DFT results

Formula	Symmetry	measured	Theory	Remark	Formation energy [eV/atom]
Ga$_2$Te$_3$	P2$_1$/c	Ga2Te3 (F-43m): formation enthalpy = -199 kJ/mol (298 K, calorimetry)	r²SCAN+rVV10	-	-0.36
ordered Cs$_2$Te$_{0.8}$S$_{0.2}$	I4/m	-	r²SCAN+rVV10	-	-1.23
Ca$_3$PuTe$_4$	P4/mmm	-	r²SCAN+rVV10	-	-1.79
Fe3Al4	C2/m	-	r2SCAN	-	-0.25
In2SiS5	P63/mmc	-	r²SCAN+rVV10	-	-0.51
NiCu$_2$Sn$_4$	R$\bar{3}$m	-	PBEsol	-	-0.10
ScNiAl$_2$	Cmcm	-	r2SCAN	-	-0.69
IrSbTe	Pmn2$_1$	-	OFR2	doubtful: it includes the strain energy of another functional's geometry	-0.46